First-principles data

r²SCAN run on IrSbS (Pca2_1) finished: electrons per atom (filled shells, Ir 5d) = 8.0, band centre from the valence band top (filled shells, Ir 5d) = -2.36 eV, electrons per atom (filled shells, Sb 5s) = 1.6, band centre from the valence band top (filled shells, Sb 5s) = -9.14 eV, electrons per atom (filled shells, Sb 5p) = 3.0, band centre from the valence band top (filled shells, Sb 5p) = -3.45 eV
r²SCAN run on Ru2Si (I4/mmm) finished: electrons per atom (filled shells, Ru 4d) = 7.4, band centre from the Fermi level (filled shells, Ru 4d) = -3.15 eV, electrons per atom (filled shells, Si 3p) = 2.6, band centre from the Fermi level (filled shells, Si 3p) = -5.16 eV
r²SCAN run on HfPd2Cu (Pmmn) finished: electrons per atom (filled shells, Hf 5d) = 2.9, band centre from the Fermi level (filled shells, Hf 5d) = -2.98 eV, electrons per atom (filled shells, Pd 4d) = 9.2, band centre from the Fermi level (filled shells, Pd 4d) = -3.59 eV, electrons per atom (filled shells, Cu 3d) = 9.7, band centre from the Fermi level (filled shells, Cu 3d) = -3.03 eV
r²SCAN run on CsCdPO4 (P21) finished: electrons per atom (filled shells, O 2p) = 5.1, band centre from the valence band top (filled shells, O 2p) = -2.47 eV
r²SCAN run on Y2Pt3Zn (Fmmm) finished: electrons per atom (filled shells, Y 4d) = 2.0, band centre from the Fermi level (filled shells, Y 4d) = -3.03 eV, electrons per atom (filled shells, Pt 5d) = 9.1, band centre from the Fermi level (filled shells, Pt 5d) = -3.28 eV, electrons per atom (filled shells, Zn 3d) = 9.9, band centre from the Fermi level (filled shells, Zn 3d) = -7.49 eV
r2SCAN+rVV10 run on C11H16BrClNOPt (P-1) finished: electrons per atom (filled shells, Cl 3p) = 5.6, band centre from the valence band top (filled shells, Cl 3p) = -1.84 eV
r2SCAN+rVV10 run on C10H10N2O6 (P2_1/c) finished: electrons per atom (filled shells, C 2p) = 2.4, band centre from the valence band top (filled shells, C 2p) = -5.76 eV, electrons per atom (filled shells, H 1s) = 0.6, band centre from the valence band top (filled shells, H 1s) = -6.38 eV, electrons per atom (filled shells, O 2p) = 4.6, band centre from the valence band top (filled shells, O 2p) = -3.98 eV
r²SCAN run on TiTaC (P3m1) finished: electrons per atom (filled shells, Ti 3d) = 2.8, band centre from the Fermi level (filled shells, Ti 3d) = -2.02 eV, electrons per atom (filled shells, Ta 5d) = 3.9, band centre from the Fermi level (filled shells, Ta 5d) = -2.64 eV, electrons per atom (filled shells, C 2p) = 3.3, band centre from the Fermi level (filled shells, C 2p) = -3.97 eV
r²SCAN run on Zr4V3WFe4 (Amm2) finished: electrons per atom (filled shells, Zr 4d) = 3.2, band centre from the Fermi level (filled shells, Zr 4d) = -1.79 eV, electrons per atom (filled shells, V 3d) = 3.9, band centre from the Fermi level (filled shells, V 3d) = -1.57 eV, electrons per atom (filled shells, W 5d) = 5.2, band centre from the Fermi level (filled shells, W 5d) = -2.11 eV
r²SCAN run on Mn2CoGaC (P4/mmm) finished: electrons per atom (filled shells, Ga 4p) = 2.7, band centre from the Fermi level (filled shells, Ga 4p) = -3.59 eV, electrons per atom (filled shells, C 2p) = 3.5, band centre from the Fermi level (filled shells, C 2p) = -5.32 eV
r²SCAN run on Ta14Al (P4_2/mnm) finished: electrons per atom (filled shells, Ta 5d) = 4.0, band centre from the Fermi level (filled shells, Ta 5d) = -1.84 eV, electrons per atom (filled shells, Al 3p) = 2.4, band centre from the Fermi level (filled shells, Al 3p) = -2.88 eV
r2SCAN+rVV10 run on C14H14ClNO6 (P-1) finished: electrons per atom (filled shells, C 2p) = 2.6, band centre from the valence band top (filled shells, C 2p) = -5.53 eV, electrons per atom (filled shells, H 1s) = 0.6, band centre from the valence band top (filled shells, H 1s) = -6.00 eV, electrons per atom (filled shells, O 2p) = 4.4, band centre from the valence band top (filled shells, O 2p) = -4.42 eV
r²SCAN run on BaRuOF4 (Pbcm) finished: electrons per atom (filled shells, Ba 5p) = 5.9, band centre from the valence band top (filled shells, Ba 5p) = -11.79 eV, electrons per atom (filled shells, Ru 4d) = 5.8, band centre from the valence band top (filled shells, Ru 4d) = -3.67 eV, electrons per atom (filled shells, O 2p) = 4.8, band centre from the valence band top (filled shells, O 2p) = -4.77 eV
r²SCAN run on VWCr (I4mm) finished: electrons per atom (filled shells, V 3d) = 3.9, band centre from the Fermi level (filled shells, V 3d) = -1.76 eV, electrons per atom (filled shells, W 5d) = 5.0, band centre from the Fermi level (filled shells, W 5d) = -2.56 eV, electrons per atom (filled shells, Cr 3d) = 5.2, band centre from the Fermi level (filled shells, Cr 3d) = -1.78 eV
r2SCAN+rVV10 run on C11H11N3O7 (P-1) finished: electrons per atom (filled shells, C 2p) = 2.4, band centre from the valence band top (filled shells, C 2p) = -5.27 eV, electrons per atom (filled shells, H 1s) = 0.6, band centre from the valence band top (filled shells, H 1s) = -6.30 eV, electrons per atom (filled shells, O 2p) = 4.6, band centre from the valence band top (filled shells, O 2p) = -3.72 eV
r²SCAN run on BaSr2AlO4F (I4/mcm) finished: electrons per atom (filled shells, F 2p) = 5.8, band centre from the valence band top (filled shells, F 2p) = -4.60 eV